First-principles data

| Compound | Space group | Case | Method | Remark | Result |
|---|---|---|---|---|---|
| YZnPTe | R-3m | - | HSE06+D3 | - | computed band gap Eg 0.68 eV |
| TbPdAl | P-62m | (0001) slab, top layer Pd2Al3, then Tb3Pd | r2SCAN meta-GGA | - | WF 4.57 eV |
| La-W-Nb-O glass (cation ratio La:W:Nb = 44:30:26) | - | - | r2SCAN+rVV10 | a learned potential made the glass | mass per unit volume 5.882 g/cm3; tensile modulus 55.577 GPa; mean cation coordination number 6.277; mean bond distance 2.216 Å; formation energy per atom (E_form) -3.068 eV per atom |
| samarium oxymolybdate (Sm2MoO6) | C2/c | calculated at 300 K | r2SCAN meta-GGA | - | a-axis lattice thermal conductivity of a single 100 nm grain 2.1 W/(m K); b-axis lattice thermal conductivity of a single 100 nm grain 1.9 W/(m K); c-axis lattice thermal conductivity of a single 100 nm grain 2.6 W/(m K) |
| La8IrSe4S3 | R-3m | - | r2SCAN+rVV10 | - | CIELAB lightness 51; a* coordinate in CIELAB color space 10; CIELAB yellow-blue coordinate b* -9; colour coordinate C* (CIELAB) 14 |
| TbIrSi | Pnma | - | r2SCAN meta-GGA | - | crystal density 11.69 g/cm3; energy relative to the most stable decomposition products -14 meV atom⁻¹; Fermi-level density of states 0.36 per eV per atom |
| Hf2CN | I41/amd | - | GGA-PBEsol | - | atomic volume 11.8 Å3/atom |
| Zr3Ti2Zn | P4/mmm | - | GGA-PBEsol | - | ΔEf -0.05 eV per atom |
| Sc3C | R-3c | - | SevenNet-0 (machine-learned potential) | - | lowest optical phonon frequency at Γ (imaginary shown as negative) 107.0 cm^-1 |
| Sr2YWO6 | P21/c | - | r2SCAN+U | - | Pugh's ratio B/G 2.18; vl 5.99 km/s; transverse sound velocity 3.20 km/s; average elastic wave velocity vm 3.57 km/s; Debye temperature 441 K; minimum lattice thermal conductivity 1.2 W/(m K) |
| Y3Cu4As4O2 | I4/mmm | - | r2SCAN meta-GGA | - | computed band gap Eg 0.00 eV |
| NbCu | P4/mmm | - | r2SCAN+SOC | - | atomic volume 14.8 Å3/atom |
| Ba2Bi2O5 | P21/c | - | MACE-MPA-0+D3(BJ) (machine-learned potential) | - | atomic volume 19.2 Å3/atom |
| FeRuP8 | P-1 | temperature: 300 | Boltzmann equation in PET-MAD, on a structure that the potential relaxed and DFT didn't | - | mean lattice thermal conductivity κL at 300 K (BTE, machine learning potential) 25.72 W/(m K); lattice thermal conductivity (LTC) along the highest-LTC direction, MLFF-based BTE, 300 K 29.92 W/(m K); κL along the lowest-κ direction at 300 K (MLIP, BTE) 21.04 W/(m K); ratio of κL along the most conductive direction to that along the least conductive at 300 K (Boltzmann transport, ML interatomic potential) 1.42; orientation-averaged phonon thermal conductivity at 300 K excluding phonon-isotope scattering (BTE with MLIP force constants) 26.64 W/(m K); mean relative phonon linewidth at 300 K (BTE, machine-learning potential) 0.46 % |
| L12 TiPd3 | - | +2.4% (111) biaxial strain, out-of-plane dimension fixed | mBEEF | - | computed band gap Eg 0.00 eV |
| AgCuF3 | P21/c | - | r2SCAN meta-GGA | - | effective mass of holes in the [10−1] direction 4.5 mₑ; effective mass of holes in the [101] direction 10 mₑ; m*h,b 23 mₑ |
| VMo2NiP4 | P-3m1 | - | r2SCAN meta-GGA | - | Mo quadrupolar coupling constant CQ (absolute value) 1.64 MHz; highest NQR transition frequency for Mo 0.492 MHz; principal component of the electric field gradient at the nickel site -2.34 ×10²¹ V/m²; Ni-site field-gradient asymmetry parameter 0.02; Ni quadrupolar coupling constant CQ (absolute value) 9.16 MHz; highest NQR transition frequency for Ni 4.58 MHz |
| SrHf2CoP4 | C2/m | - | r2SCAN meta-GGA | - | largest atom-resolved magnetic moment 1.35 μB; saturation magnetization 0.00 T; magnitude of the spin polarization at the Fermi level 0.00 %; FM stabilisation energy against the most favourable competing order -48 meV per magnetic atom |
| NbNiGa | P-6m2 | - | r2SCAN meta-GGA | - | imaginary dielectric function ε2 (interband only) at 3 eV 15; imaginary dielectric function ε2 (interband only) at 5 eV 12 |
| LiNaAl2S4 | I-4 | - | GGA-PBEsol | - | ΔEf -1.24 eV per atom |
| HfTaGaC | P-3m1 | -0.5% biaxial strain in the (11-20) plane | PET-MAD-S 1.6 (machine-learned potential) | - | lowest optical phonon frequency at Γ (imaginary shown as negative) 60.01 cm^-1 |
| NaMnBr2Cl | Cmcm | - | r2SCAN+U+rVV10 shifted to the HSE06 gap | - | direct-transition absorption onset at α = 1 × 10⁴ cm⁻¹ 5.07 eV; computed excess of the optical onset over the energy gap 0.59 eV; direct-transition absorption onset at α = 10 × 10⁴ cm⁻¹ 5.30 eV; direct absorption coefficient at 589 nm 0.00 per μm; η_max of an ideal 0.5 μm thick solar cell (direct transitions only) 0.0 % |
| 3R-tungsten(IV) sulfide | R3m | substitutional chlorine on the sulfur site, Wyckoff site 3a, x = 0, y = 0, z = 0.42 | r2SCAN+rVV10 with HSE06 band edges | - | number of unpaired spins in charge state +1 0.00; number of unpaired spins in charge state 0 1; number of unpaired spins in charge state -1 0.00 |
| strontiofluorite (strontium difluoride) | - | - | r2SCAN meta-GGA | - | slope of Eg(T) at 300 K from lattice expansion alone -0.32 meV/K; zero-point lattice expansion (ZPLE) contribution to the band gap ZPR -55 meV; thermal expansion contribution to the band gap renormalization at 300 K (including zero-point expansion) -118 meV |
| Cs2RbBiTe3 | P213 | temperature: 300, mass of: Rb, mass: 132.9 | Boltzmann equation in r2SCAN+rVV10, with Rb's mass set to 132.9 | - | directionally averaged κL at 300 K from the r2SCAN phonon BTE with one element's mass altered 0.15 W/(m K); largest principal value of the r2SCAN BTE lattice thermal conductivity tensor at 300 K with the mass of one element artificially altered 0.15 W/(m K); lowest directional κL at 300 K (r2SCAN, phonon BTE, mass of one element altered) 0.15 W/(m K); ratio of maximum to minimum directional lattice thermal conductivity at 300 K from the Boltzmann transport equation with r2SCAN and an altered atomic mass for one element 1.00; κ_lat (avg., isotopically pure, 300 K, r2SCAN-BTE, mass of one element modified) 0.15 W/(m K); mean relative phonon linewidth at 300 K (BTE, r2SCAN, one element's mass changed) 6.84 % |
| dibismuth trisulfate (Bi2(SO4)3) | C2/c | electron carriers | HSE06 + SOC | The electrons are so heavy that they may hop rather than move in bands, which the calculation assumes | Seebeck coefficient (1e+18 cm⁻³ doping, 300 K) -704 uV/K; Seebeck coefficient (1e+19 cm⁻³ doping, 300 K) -506 uV/K; Seebeck coefficient (1e+20 cm⁻³ doping, 300 K) -307 uV/K; Seebeck coefficient (1e+21 cm⁻³ doping, 300 K) -114 uV/K |
| SrZn(OH)4·H2O | P-1 | - | r2SCAN+rVV10 | - | atomic volume 9.7 Å3/atom |
| magnesium fluoride (100) (P42/mnm)/xenon difluoride (110) (I4/mmm) junction | - | - | r2SCAN+rVV10 | - | interface separation energy 0.313 J/m^2; minimum interfacial distance 2.11 Å; interface dipole Δ 1.62 eV |
| MgBePN3 | Cc | - | r2SCAN meta-GGA | - | bulk modulus K 196 GPa |
| C12H12Br2CdN2 | C2/c | - | r2SCAN+rVV10 | - | stiffness matrix element C11 17.9 GPa; stiffness matrix element C12 8.7 GPa; stiffness matrix element C13 13.9 GPa; stiffness matrix element C22 37.8 GPa; stiffness matrix element C23 6.5 GPa; stiffness matrix element C33 18.3 GPa |
| Pb2CdSnS4 | R3m | at the lattice parameters of Pb2CdSnSe4 | GGA-PBEsol | doubtful: a control may not isolate what it is meant to, or may not be quite as described | average nearest-neighbor distance 2.817 Å |
| Sc2AlN3 | Immm | 10 GPa | PET-OMat-S (machine-learned potential) | - | average lattice thermal conductivity at 300 K 15.43 W/(m K); mean κ_lat of the monoisotopic crystal at T = 300 K 15.44 W/(m K) |